FMgNZn (Imma) by hybrid DFT (HSE06) → conventional cell volume 175.7 Å³, number of atoms in the cell 16, volume per atom 10.98 Å³
AsCuO4 (I4_1md) by DFT (r2SCAN) → cell volume 229.0 Å³, number of formula units Z 4
S3Se2TeZr3 (P3m1) by r²SCAN+D3(BJ)+SOC → unit-cell volume 224.0 Å³, number of formula units Z 1
RbSb (P2_12_12_1) by RPBE → unit cell volume 776.5 Å³, number of atoms in the cell 16
O4SbSc (Pnc2) by r²SCAN+rVV10 → cell volume 138.2 Å³, number of atoms in the cell 12, volume per atom 11.52 Å³
Sc2SeTe (R-3m) by AM05 → unit cell volume (hexagonal axes) 264.8 Å³, number of formula units Z 3
Ca15Ga(BO3)(SeO3)15 (P1) by r²SCANh → cell volume V 1109 Å³, number of atoms in the cell 80, volume per atom 13.86 Å³
Ge4Rh6Y (P-6m2) by DFT (r2SCAN) → volume of the unit cell (Z = 1) 169.0 Å³, volume per atom 15.36 Å³
AsGa2InSb2 (Imm2) by DFT (r2SCAN) → unit cell volume 344.1 Å³, number of formula units Z 2
Al2Rh3Ru3 (Pmmm) by DFT (r2SCAN) → cell volume 109.6 Å³, number of formula units Z 1
Ge2Si2Sr3Te (I-42m) by r²SCAN+rVV10 → volume of the unit cell (Z = 4) 916.2 Å³, volume per atom 28.63 Å³
Li2TaNbO6 (I4mm) by DFT-PBEsol → volume of the unit cell 246.0 Å³, number of formula units Z 2, volume per atom 12.30 Å³